Computed values

compound; space group; method; remark; electron effective mass m* [m_0]
Bi3CmS6; P21/m, no. 11; r2SCAN+rVV10; -; 0.75
BiLaO3; P-3m1, no. 164; PBEsol; doubtful; 0.79